[DFT-r2SCAN] pyrite-type PtP₂ (Pa-3): specific heat capacity at 300 K = 0.242 kJ/(kg K)
[HISS] CuRuMg₂ (P4/mmm), (110) biaxial strain, ε = +2%: mean atomic volume = 15 Å³/atom
[DFT-r2SCAN] InCuY₂S₄ (Cmcm), temperature: 300 K: median group velocity of heat-carrying phonons along the direction of highest thermal conductivity = 1.3 km s⁻¹, median τph (heat carriers, highest-κ direction) = 2.2 ps
[r2SCAN+U] Mn₃Sr₄Ge₃O₁₅ (P6₃/m): magnetization M = 0.4 Bohr magnetons per atom